interface of GaSb₀.₇₅As₀.₂₅ with Ga₀.₉₃₇₅In₀.₀₆₂₅Sb, (001) orientation, at the in-plane lattice constant of InAs / HSE06 + SOC / conduction band offset (Ga0.9375In0.0625Sb relative to GaSb0.75As0.25) 0.233 eV / valence band offset (GaSb0.75As0.25 relative to Ga0.9375In0.0625Sb) -0.094 eV / computed Eg(GaAs₀.₂₅Sb₀.₇₅) 0.377 eV / computed Eg(In₀.₀₆₂₅Ga₀.₉₃₇₅Sb) 0.516 eV
interface of In₀.₄₃₇₅Al₀.₃₇₅Ga₀.₁₈₇₅As with GaSb₀.₅₆₂₅As₀.₄₃₇₅, (001) orientation, at the in-plane lattice constant of InP / HSE06 + SOC / conduction band offset (GaSb0.5625As0.4375 relative to In0.4375Al0.375Ga0.1875As) 0.156 eV / valence band offset (In0.4375Al0.375Ga0.1875As relative to GaSb0.5625As0.4375) -0.663 eV / computed Eg(In₀.₄₃₇₅Al₀.₃₇₅Ga₀.₁₈₇₅As) 1.199 eV / computed Eg(GaAs₀.₄₃₇₅Sb₀.₅₆₂₅) 0.693 eV
interface of GaSb₀.₁₂₅As₀.₈₇₅ with Al₀.₇₅Ga₀.₂₅As₀.₆₈₇₅Sb₀.₃₁₂₅, (001) orientation, at the in-plane lattice constant of GaAs / HSE06 + SOC / conduction band offset (Al0.75Ga0.25As0.6875Sb0.3125 relative to GaSb0.125As0.875) 0.205 eV / valence band offset (GaSb0.125As0.875 relative to Al0.75Ga0.25As0.6875Sb0.3125) 0.0777 eV / computed Eg(GaAs₀.₈₇₅Sb₀.₁₂₅) 1.06 eV / computed Eg(Al₀.₇₅Ga₀.₂₅As₀.₆₈₇₅Sb₀.₃₁₂₅) 1.34 eV
interface of In₀.₈₁₂₅Al₀.₁₈₇₅As₀.₆₂₅P₀.₃₇₅ with InP, (001) orientation, at the in-plane lattice constant of InP / HSE06 + SOC / conduction band offset (InP relative to In₀.₈₁₂₅Al₀.₁₈₇₅As₀.₆₂₅P₀.₃₇₅) 0.034 eV / valence band offset (In₀.₈₁₂₅Al₀.₁₈₇₅As₀.₆₂₅P₀.₃₇₅ relative to InP) 0.242 eV / computed Eg(In₀.₈₁₂₅Al₀.₁₈₇₅As₀.₆₂₅P₀.₃₇₅) 1.108 eV / computed Eg(InP) 1.384 eV